Calculated properties

r²SCAN gives Mg2Pt3Al9 (Cmcm, orthorhombic) an E_form of -0.6 eV per atom.
r2SCAN+rVV10 shifted to the HSE06 gap gives Ga2TeSe2 (I41md) a calculated excess of the optical onset over the energy gap of 0.31 eV, a lowest photon energy with direct absorption coefficient α_dir ≥ 10 μm⁻¹ of 3.28 eV, a direct-transition absorption coefficient α(589 nm) of 0.00 per μm and a maximum theoretical PV efficiency for a 0.5-micrometer-thick absorber (direct absorption only) of 6.4 %.
GGA-PBEsol gives MoPdZn2 (P4/mmm, tetragonal) a lowest optical phonon frequency at Γ (imaginary shown as negative) of 102.7 1/cm, a phonon resistivity ρph perpendicular to c at T = 300 K of 14.45 μΩ·cm, a phonon resistivity ρph parallel to c at T = 300 K of 16.00 μΩ·cm and an electron-phonon interaction constant lambda of 0.492.
r2SCAN+rVV10 gives KGd2CuSe4 (Cmcm, orthorhombic) an rms vibrational amplitude of K in the a direction at 298 K of 0.115 Å, a r.m.s. amplitude of vibration of potassium parallel to the b axis at 298 K of 0.120 Å, a square root of the c-axis mean-square displacement (MSD) of K at 298 K of 0.170 Å, an rms vibrational amplitude of Gd in the a direction at 298 K of 0.083 Å, a r.m.s. amplitude of vibration of gadolinium parallel to the b axis at 298 K of 0.095 Å and a square root of the c-axis mean-square displacement (MSD) of Gd at 298 K of 0.094 Å.
r2SCAN+U predicts that β-CrO(OH) (Pmn21, orthorhombic) (remark: without LO-TO splitting) has a highest Γ-point phonon frequency of 2438 1/cm.
r2SCAN+U gives MnWF6 (R-3) (remark: has imaginary modes; without LO-TO splitting) a highest Γ-point phonon frequency of 636 1/cm.
GGA-PBEsol gives Hf2S (P63/mmc, hexagonal) (under biaxial strain of -1.5% in the (0001) plane) a lowest optical phonon frequency at Γ (imaginary shown as negative) of 73.58 1/cm.
r2SCAN+rVV10 predicts that C6H18B10O2 (P-1) has an energy above the hull (EAH) of 174 meV per atom, a cohesive energy of 4.63 eV per atom and a density ρ of 1.26 g/cm^3.
r²SCAN gives Ca4Ga3 (R-3m) a DOS at EF of 0.52 per eV per atom.
r²SCAN gives Mg5AgAu2 (Pbam, orthorhombic) an interband ε2 at 0.5 eV of 130, an interband ε2 at 0.75 eV of 83, an interband ε2 at 1 eV of 49, an interband ε2 at 1.25 eV of 29, an interband ε2 at 1.5 eV of 15 and an interband ε2 at 2 eV of 9.2.
r2SCAN+U shifted to the HSE06 gap predicts that CoTi3V2(PO4)6 (P1, triclinic) has a calculated excess of the optical onset over the energy gap of 0.15 eV, a lowest photon energy with direct absorption coefficient α_dir ≥ 10 μm⁻¹ of 1.92 eV, a direct-transition absorption coefficient α(589 nm) of 4.4 per μm and a maximum theoretical PV efficiency for a 0.5-micrometer-thick absorber (direct absorption only) of 22.8 %.
r2SCAN+U gives Sr(VO)2(PO4)2 (Fdd2) a magnitude of CQ(V) of 2.99 MHz, a highest nuclear quadrupole resonance frequency of vanadium of 0.632 MHz, a zz component of the P electric-field-gradient tensor in its principal axis system of 1.83 ×10²¹ V/m² and a quadrupole asymmetry parameter for phosphorus of 0.26.